DFT results

crystal	symmetry	case	theory	remark	result
MnFe2Cd	P4/mmm	-	PBEsol	-	cell volume per atom 14 Å³ per atom
Sr3SnSe4	Pmm2	-	r2SCAN+rVV10 and r2SCAN	-	strongest infrared line wavenumber 64 cm^-1; intensity of the strongest IR band 384 km/mol; IR intensity summed over all modes 2135 km/mol; ω_LO,max 200 cm^-1
TbMn6Ge6	P6/mmm	-	r2SCAN	-	max. spin moment in a sphere (excl. 4f moments) 2.46 μB; stabilization energy of the best altermagnetic state over the best competing magnetic state -168 meV per magnetic atom
RbLiHfSe3	Cmcm	-	r2SCAN+rVV10	-	hole effective mass along [100] 0.20 m_e; hole eff. mass (c direction) 0.62 m_e; hole effective mass along b 4.0 m_e
Ca3Pt6SiB2	R-3m	-	r2SCAN	-	ε_1 at 633 nm -6.6; ε″(633 nm) 14
BaMn2O4	P21/m	at 600 K	r2SCAN+U	-	κ_L ∥ a (within one 100 nm grain) 5.3 W/m·K; b-axis κ_ph within one 100 nm crystallite 1.7 W/m·K; lattice thermal conductivity along the c axis within a single 100 nm grain 1.5 W/m·K
Rb3Sr2US6	C2/m	-	r2SCAN+rVV10	-	convex hull distance ΔE_hull 0.0 meV atom⁻¹; cohesive energy of the solid 4.50 eV atom⁻¹; calculated density 4.06 g cm⁻³; formation energy per atom including spin-orbit coupling -1.942 eV atom⁻¹
Ti2PtPd	Cmmm	-	PBEsol	-	lowest zone-center optical phonon frequency (negative if imaginary) 102.7 cm^-1; λ_e-ph 0.503; electron MFP at 300 K 4.230 nm
HfTi3Ga4	Pmma	-	r2SCAN	-	computed band gap with SOC 0.00 eV
olivine-type Mg2SnS4	-	Cr incorporated on the Sn sublattice	r2SCAN with HSE06 band edges	-	luminescence band width at 300 K for capture of a hole by the defect with charge -1 0.44 eV
trigonal Er2O2Se(0001) with a rhombohedral AlF3(10-11) overlayer	-	-	r2SCAN+rVV10 with HSE06 band edges	4f levels left out	band offset VBM(AlF3) − VBM(Er2O2Se) -6.01 eV; band offset CBM(AlF3) − CBM(Er2O2Se) 1.76 eV
SrAsH	R3m	-	r2SCAN	-	C11 68.8 GPa; C12 23.6 GPa; C13 22.0 GPa; C33 58.0 GPa; C44 29.7 GPa; C14 -9.5 GPa
Sc5Pd4Si6 (001)	Immm	top layer Sc, then 2 Pd	r2SCAN	-	electron work function 3.5 eV
Nb2CoGa3	P63/mmc	-	r2SCAN	-	elongation of the crystal's equilibrium form 1.25; flatness of the Wulff polyhedron 1; surface area fraction of the dominant form on the equilibrium crystal shape 33 %; surface energy weighted by Wulff facet area fractions 1.94 J m-2; formation energy E_f of 5 nm NPs -0.166 eV atom⁻¹; particle sphericity from the Wulff construction 0.97
Ca2PdO4	Pbam	Nd incorporated on the Ca sublattice	DD-RSH-CAM	further charges may be stable; 4f levels left out	(+/0) level relative to the valence band maximum 2.14 eV; (+/0) level's depth below the conduction band minimum 1.37 eV
CaLaCu4Si2	P-6m2	-	r2SCAN	-	C11 190 GPa; C12 66.5 GPa; C13 31.9 GPa; C33 108 GPa; C44 23.6 GPa